TaI4 (tantalum tetraiodide) in C2/m was studied in r2SCAN+rVV10, where its calculated density equals 6.33 g/cm3, its energy relative to the most stable decomposition products equals 9 meV/atom and its energy of cohesion equals 3.35 eV/atom.